Calculated properties

According to r²SCAN, aluminum magnesium yttrium oxynitride glass (Mg/(Al+Mg+Y) = 0.29, Y/(Al+Mg+Y) = 0.2, N/(N+O) = 0.23) (remark: a learned potential made the glass) has a static k value of 10.5. At the r²SCAN level, La₀.₈₉Mg₀.₁₁O₁.₄₅ glass (remark: a learned potential made the glass) shows a static k value of 26.205. At the r2SCAN+rVV10 level, Te₀.₄₅Se₀.₃₅P₀.₁₅Ge₀.₀₅ glass (remark: a learned potential made the glass) shows an ε_static of 23.8. At the r²SCAN level, B₀.₃₄Al₀.₃₃Si₀.₃₃O₁.₆₆ glass (remark: a learned potential made the glass) shows a static k value of 4.907. According to r²SCAN, amorphous In89Si11 oxide (remark: a learned potential made the glass) has a static k value of 14.919. According to r²SCAN, amorphous Si73La12Al10B5 oxide (remark: a learned potential made the glass) has a static k value of 5.905. According to r²SCAN, amorphous Al58Si30Ba6Y6 oxide (remark: a learned potential made the glass) has a static k value of 7.753. At the r²SCAN level, aluminum silicon hafnium oxynitride glass (Si/(Al+Si+Hf) = 0.3, Hf/(Al+Si+Hf) = 0.09, N/(N+O) = 0.49) (remark: a learned potential made the glass) shows a static k value of 9.831.